DFT results

r2SCAN + SOC gives MnFe2Rh9 in P4/mmm a spin magnetization μ₀M of 0.36 T.

r2SCAN+SOC gives nickel aluminum germanide (NiAlGe) in F-43m (at 8 GPa) a theoretical electronic band gap of 0.00 eV.

r2SCAN gives radium gadolinium protactinium oxide (Ra<sub>2</sub>GdPaO<sub>6</sub>) in Fm-3m a mean Bader basin volume V<sub>Bader</sub> of Ra of 27.9 Å3, a mean Bader basin volume V<sub>Bader</sub> of Gd of 14.1 Å3, a mean Bader basin volume V<sub>Bader</sub> of Pa of 15.2 Å3 and a mean Bader basin volume V<sub>Bader</sub> of O of 15.4 Å3.

PBEsol, with the gap widened to HSE06's gives famatinite-type InGa<sub>3</sub>N<sub>4</sub> (carriers: electrons) an ε<sub>∞</sub> (scissor-corrected to the HSE06 gap) of 5.8 and a static dielectric constant ε<sub>0</sub> with a scissor correction to the HSE06 gap of 10.8.

r2SCAN+rVV10 with HSE06 band edges predicts that interstitial Tl in Tl2SiS3 in P-1 (in the growth that favours it most) has a formation energy at the VBM for charge state +1 of -0.43 eV, a formation energy at the VBM for charge state 0 of 2.08 eV and a formation energy at the VBM for charge state -1 of 4.82 eV.

r2SCAN predicts that MgIn5 in P4/mmm has a formation energy per atom of -0.04 eV per atom.

HSE06 predicts that CdSiN<sub>2</sub> in I-42d has a theoretical smallest direct gap of 3.63 eV.

PBEsol predicts that Sn4Mn4YSm2 in Immm has a near-Fermi-level density of states (DOS, window half-width ≈ 0.4 eV) of 2.187 states/eV per atom, a spin polarization near E<sub>F</sub> of 47.22 % and a max. atomic spin moment m<sub>s</sub> of 5.646 μB.

PET-OMAD-S (machine-learned potential) gives intermetallic CaZnAgGa in F-43m a longitudinal wave speed c<sub>L</sub> in a polycrystal of 3.204 km/s, a transverse elastic wave velocity in the polycrystal of 0.902 km/s and a Debye temperature from elastic constants of 115.4 K.

r2SCAN+rVV10 predicts that C<sub>9</sub>H<sub>7</sub>ClN<sub>2</sub>S<sub>2</sub> in P2<sub>1</sub> has a m*<sub>h</sub>,b of 6.1 m_e, a hole mass 3° off the a-axis of 8.4 m_e and a m<sub>h</sub>* (3° from c*) of 30 m_e.

HSE06 fit to orders gives K2CuCl4 in P42/mnm (transition: Néel) a molecular-field Néel point (HSE06 fit to ordered spin states) of 8 K and a Curie–Weiss temperature Θ<sub>CW</sub> from a spin-model fit to HSE06 energies of magnetic orders of -14 K.

r2SCAN+rVV10 gives Rb<sub>2</sub>VBrCl<sub>6</sub> in C2 a CBM effective mass of 16.00 m_e.

r2SCAN+rVV10 gives intermetallic Pr<sub>2</sub>LuBi<sub>3</sub> in P-3m1 a ρ of 9.14 g cm⁻³, a formation energy with respect to competing phases of 8 meV/atom and a density of states at the Fermi energy of 0.12 per eV per atom.

r2SCAN+rVV10 gives Rb<sub>2</sub>AgSbS<sub>4</sub> in P2<sub>1</sub>/c a G-modulus of 11.3 GPa, a modulus of elasticity in tension of 29.5 GPa, a Poisson ratio of 0.30, a ρ of 3.87 g cm⁻³, a B of 24.8 GPa and a universal anisotropy index A^U of 0.59.

r2SCAN+U gives MgVP2O7 in P-1 a V/N of 11.0 Å3/atom.

rev-vdW-DF2 gives ReTi<sub>2</sub>S<sub>2</sub>Se<sub>4</sub> in P3m1 a formation energy per atom of -0.79 eV per atom.